First-principles data

DFT (r2SCAN) predicts that Al3 C3 Mn4 Zr2 (space group C2/c, #15) has a largest spin moment within a sphere of 2.27 μB and a best other order less best altermagnet of -13 meV per magnetic atom.